Simulation summary

With r²SCAN+U, we obtain for a neutral O vacancy defect in Ti24Ta2O53 [C2, #5] (oxygen chemical potential at its upper limit) an E_form of 0.61 eV.
Calculations on Zn4Cu4As3P [I4mm, #107] with DFT (r2SCAN) yield a density of states N(E) averaged over approximately EF ± 0.4 eV of 0.226 states/eV per atom.